DFT results

When P on Zr's site in amorphous ZrO2 (mean over sites) is calculated with hybrid DFT (HSE06) (remark: this method failed its lab check; a learned potential made the glass), the Anderson effective correlation energy U for the 0 charge state is -1.72 eV.